DFT results

According to r²SCAN+U shifted to the HSE06 gap, zinc manganese tin oxide (ZnMnSnO4) (Imma, no. 74) has a refractive index at 589 nm (along a) of 2.00, a refractive index at 589 nm (along b) of 2.04 and a refractive index at 589 nm (along c) of 2.05.

At the r²SCAN+U+rVV10 shifted to the HSE06 gap level, mercury titanium iodide (HgTiI3) (P-6c2, no. 188) shows a refractive index at 589 nm (across c) of 2.55 and a refractive index at 589 nm (along c) of 2.71.

According to r²SCAN shifted to the HSE06 gap + spin-orbit coupling, lead aluminum fluoride (PbAlF5) (I4/m, no. 87) has a refractive index at 589 nm (across c) of 1.64 and a refractive index at 589 nm (along c) of 1.66.

At the r²SCAN+U shifted to the HSE06 gap level, ZnCoP2O7 (C2) shows a refractive index at 589 nm (at 16° from c) of 1.72, a refractive index at 589 nm (along b) of 1.74 and a refractive index at 589 nm (at 30° from a) of 1.74.

At the r²SCAN shifted to the HSE06 gap level, aluminum americium tantalum oxide (AlAmTaO5) (C2/c, no. 15) shows a refractive index at 589 nm (at 22° from c) of 1.97, a refractive index at 589 nm (along b) of 2.17 and a refractive index at 589 nm (at 47° from a) of 2.95.

According to r²SCAN shifted to the HSE06 gap + spin-orbit coupling, bismuth gallium aluminum selenide (BiGaAl2Se6) (C2/c, no. 15) has a refractive index at 589 nm (at 7° from a) of 2.94, a refractive index at 589 nm (along b) of 3.01 and a refractive index at 589 nm (nearly perpendicular to the ab plane) of 3.69.

At the r²SCAN+U shifted to the HSE06 gap level, Cs1 F6 Fe1 Sb1 (P1, no. 1) shows a refractive index at 589 nm (at 38° from c) of 1.55, a refractive index at 589 nm (at 49° from a) of 1.60 and a refractive index at 589 nm (at 55° from a) of 1.62.

At the r²SCAN shifted to the HSE06 gap level, thallium barium indium oxide (TlBa2InO5) (Ima2, no. 46) shows a refractive index at 589 nm (along a) of 2.51, a refractive index at 589 nm (along b) of 2.24 and a refractive index at 589 nm (along c) of 2.22.